Ag2BeSnTe4 in #121
functional: DFT-PBEsol
volume of the unit cell: 469.8 Å³
number of formula units Z: 2

C10H15NO3 in #4
functional: r²SCAN+rVV10
volume of the unit cell: 440.8 Å³
number of atoms in the cell: 58

Cu3IrTi4 in #123
functional: DFT-PBE
volume of the unit cell: 117.6 Å³
number of atoms in the cell: 8
volume per atom: 14.70 Å³

Se4Sr5Te in #87
functional: r²SCAN+rVV10
volume of the unit cell (20 atoms): 634.7 Å³
volume per atom: 31.74 Å³